Computed values

PET-MAD-S 1.6 (machine-learned potential) run on In3GaSb4 (Amm2) finished: conventional cell volume = 565.0 Å³, number of formula units Z = 2, volume per atom = 35.31 Å³
revPBE run on Mg3Al2Si3O12 (Ia-3d, #230) finished: conventional cell volume (160 atoms) = 1581 Å³, volume per atom = 9.880 Å³